Computed values

At the PET-OMat-S (machine-learned potential) level, Li₂FeP₂Se₆ in P312 shows a cell volume (11 atoms) of 244.8 Å³.
According to r2SCAN, Ca2Pt3ZnGe4 in P-4m2 has a cell volume V (10 atoms) of 188.0 Å³.
According to PBE, zincblende InN has a volume of the unit cell (Z = 4) of 131.0 Å³ and a volume per atom of 16.37 Å³.
According to MACE-MPA-0+D3(BJ) (machine-learned potential), BaO₆BrCl in Cc has a unit-cell volume (Z = 4) of 643.8 Å³ and a volume per atom of 17.88 Å³.
According to r2SCAN+U+rVV10, Cs₃Mn₂Br₂Cl₅ in I4/mmm has a unit-cell volume of 726.7 Å³, a number of atoms in the cell of 24 and a volume per atom of 30.28 Å³.
According to PBEsol, Mn₂GeSe₄ in I-42m has a volume of the unit cell of 333.9 Å³, a number of formula units Z of 2 and a volume per atom of 23.85 Å³.
At the PET-OMAD-S (machine-learned potential) level, Ti₄MoC₄ in I4/m shows a unit cell volume (Z = 2) of 196.1 Å³.
At the PBE level, Fe₆AlSbN₂ in Fm-3m shows a volume of the unit cell of 458.1 Å³, a number of atoms in the cell of 40 and a volume per atom of 11.45 Å³.
According to PET-MAD-S 1.6 (machine-learned potential), rocksalt ZrN in Fm-3m has a unit-cell volume of 97.31 Å³, a number of atoms in the cell of 8 and a volume per atom of 12.16 Å³.
At the r2SCAN+rVV10 level, TiFeNiSi₂ in I-4m2 shows a unit cell volume (Z = 2) of 126.7 Å³.
At the r2SCAN+rVV10 level, TlPbBr₂Cl in Cmcm shows a unit-cell volume (20 atoms) of 652.4 Å³.
At the r2SCAN level, LiRuSn₄ in I4/mcm shows a cell volume of 497.0 Å³ and a number of formula units Z of 4.
At the r2SCAN+U level, Ni₂FeF₆ in Pbcn shows a volume of the unit cell of 409.0 Å³ and a number of atoms in the cell of 36.
At the r2SCAN level, Mg₈Ag₇Bi in P4/mmm shows a unit-cell volume of 305.9 Å³ and a number of formula units Z of 1.
At the HSE06 level, WHfVO6 in P2 shows a conventional cell volume (Z = 1) of 200.7 Å³.
According to r2SCAN+rVV10, Ag₂Cd₇S₈ in I-4m2 has a unit cell volume (34 atoms) of 836.7 Å³.
According to r2SCAN, VCo₄H₅ in I4/m has a volume of the conventional unit cell (20 atoms) of 127.0 Å³.
According to HSE12s, CaSe₃ in Cmcm has a conventional cell volume (16 atoms) of 438.3 Å³.
According to HSE06, Ca₄SnSiO₈ in Cmmm has a unit cell volume of 336.5 Å³, a number of formula units Z of 2 and a volume per atom of 12.02 Å³.
According to r2SCAN, Ag₂InAlTe₄ in P222₁ has a unit cell volume of 518.4 Å³ and a number of formula units Z of 2.
At the r2SCAN level, CsCl-type ScAl shows a volume of the unit cell (2 atoms) of 38.24 Å³ and a volume per atom of 19.12 Å³.
According to PBEsol, MgYAu₂Zn₂ in P-3m1 has a unit cell volume (6 atoms) of 110.8 Å³.
At the HSE06 level, Ti6Ru2CoNiCu2 in I4mm shows a unit cell volume of 333.6 Å³ and a number of formula units Z of 2.
At the PBE level, InNb₂HTe₄ in R3m shows a conventional cell volume (hexagonal axes) of 612.7 Å³ and a number of formula units Z of 3.